Computed values

Task: estimate the HSE06+BSE result for Cs2NaCoC6N6 (Fm-3m, #225).
Answer: lowest optically allowed excitonic transition energy 5.681 eV and index of refraction at 589 nm (excitons included) 1.635

Task: estimate the HSE06+BSE result for barium nickel trioxide (P63mc, #186) (biaxial ε_∥ = +2%, (10-10) plane).
Answer: lowest optically allowed excitonic transition energy 2.668 eV

Q: What does G0W0+BSE give for RuO4 (C2/c)?
A: The lowest optically allowed excitonic transition energy is 3.679 eV.

Q: What does HSE06+BSE give for C4Cl3CoO4Si (R3, #146) (under 1.5 GPa)?
A: The lowest optically allowed excitonic transition energy is 3.269 eV and the index of refraction at 589 nm (excitons included) is 1.894.

Task: estimate the HSE06+BSE result for SrPtTeO6 (P312) (-1.5% biaxial strain in the (0001) plane).
Answer: lowest optically allowed excitonic transition energy 3.790 eV

Q: What does HSE06+BSE give for NaAgBaFeV2O8 (P3m1, #156) (+2% biaxial strain in (0001), no Poisson relaxation) (remark: doubtful: a missing or small moment may come from starting with too little spin, or none)?
A: The lowest optically allowed excitonic transition energy is 2.547 eV.

Task: estimate the HSE06+BSE result for NaCdIrH6 (F-43m, #216) (under 2.5 GPa).
Answer: lowest optically allowed excitonic transition energy 4.638 eV and index of refraction at 589 nm (excitons included) 2.417

Task: estimate the HSE06+BSE result for Cs2PtH6 (Fm-3m, #225).
Answer: lowest optically allowed excitonic transition energy 4.039 eV and index of refraction at 589 nm (excitons included) 1.882

Q: What does HSE06+BSE give for Rb2PtS2 (Immm, #71)?
A: The lowest optically allowed excitonic transition energy is 2.663 eV.